DFT results

* 4H-silicon carbide, complex of a substitutional Al impurity at the Si site and the F interstitial: HSE06 transition level above valence band (0/-2) 1.64 eV, transition level below conduction band (0/-2) 1.50 eV
* CdBeS2 (I-42d), Cd on S's site: HSE06 transition level above valence band (-1/-2) 3.44 eV, transition level below conduction band (-1/-2) 0.08 eV
* aluminum nitride, vacancy on the N sublattice: DD-RSH-CAM transition level above valence band (+3/+2) 1.45 eV, transition level below conduction band (+3/+2) 5.02 eV, transition level above valence band (+2/+1) 1.59 eV, transition level below conduction band (+2/+1) 4.88 eV, transition level above valence band (+1/0) 4.91 eV, transition level below conduction band (+1/0) 1.56 eV
* Ba₄Nb₂TeO₁₂ (R3m), O self-interstitial: r²SCAN with HSE06 band edges (remark: further charges may be stable) transition level above valence band (+4/+3) 0.28 eV, transition level below conduction band (+4/+3) 4.15 eV, transition level above valence band (+3/+2) 0.66 eV, transition level below conduction band (+3/+2) 3.77 eV, transition level above valence band (+2/+1) 0.73 eV, transition level below conduction band (+2/+1) 3.70 eV
* BiCuOSe (P4/nmm), F on Se's site: HSE06 transition level above valence band (+1/0) 1.13 eV, transition level below conduction band (+1/0) 0.00 eV
* Te₃SeO₈ (P1̄), substitutional S impurity at the O site, site 2i at 0.32 0.36 0.07: HSE06 (remark: further charges may be stable) transition level above valence band (+4/+3) 1.16 eV, transition level below conduction band (+4/+3) 2.81 eV, transition level above valence band (+3/0) 1.25 eV, transition level below conduction band (+3/0) 2.71 eV, transition level above valence band (0/-2) 2.64 eV, transition level below conduction band (0/-2) 1.32 eV
* InSbS (C2/m), substitutional Cl impurity at the S site: DD-RSH-CAM (remark: further charges may be stable) transition level above valence band (+1/-1) 1.27 eV
* SrTaF₇ (P2₁/m), Ta on the Sr site: DD-RSH-CAM (remark: further charges may be stable) transition level above valence band (+4/+3) 2.45 eV, transition level below conduction band (+4/+3) 9.27 eV, transition level above valence band (+3/+2) 7.42 eV, transition level below conduction band (+3/+2) 4.29 eV, transition level above valence band (+2/+1) 8.63 eV, transition level below conduction band (+2/+1) 3.08 eV
* defect chalcopyrite zinc aluminum telluride, H interstitial: HSE06 transition level above valence band (+1/-1) 1.13 eV, transition level below conduction band (+1/-1) 1.31 eV
* CuZn₂AlS₄ (I4̄2m), substitutional F impurity at the S site: HSE06 transition level above valence band (+1/-1) 2.13 eV, transition level below conduction band (+1/-1) 0.95 eV
* CdGaON (Pca2₁), Ga on the Cd site: r²SCAN with HSE06 band edges transition level above valence band (+1/0) 1.63 eV, transition level below conduction band (+1/0) 0.02 eV
* AgZn₂GaO₄ (I4̄2m), Zn on the Ag site: r²SCAN with HSE06 band edges (remark: further charges may be stable) transition level above valence band (+1/0) 1.62 eV, transition level below conduction band (+1/0) 0.03 eV
* a-In–Ga–Zn–O (14.3 at.% In, 14.3 at.% Ga, 14.3 at.% Zn and 57.1 at.% O), vacancy on the O site, mean over sites: r2SCAN (remark: the same calculation in HSE06 failed its lab check; a learned potential made the glass; only 2 of 12 sites gave a value) transition level above valence band (0/-2) 2.62 eV
* Bi₃SbTe₆ (R3̄m), substitutional As impurity at the Te site, site 6c at 0 0 0.21: HSE06 transition level above valence band (0/-1) 0.00 eV
* melilite-type Sr₂MgGe₂O₇, substitutional Sb impurity at the Ge site: r²SCAN with HSE06 band edges transition level above valence band (+1/0) 3.42 eV, transition level below conduction band (+1/0) 2.07 eV, transition level above valence band (0/-1) 3.93 eV, transition level below conduction band (0/-1) 1.56 eV
* Ba₂SrWO₆ (C2/m), substitutional La impurity at the Sr site: r²SCAN with HSE06 band edges (remark: further charges may be stable) transition level above valence band (+1/0) 3.93 eV, transition level below conduction band (+1/0) 0.37 eV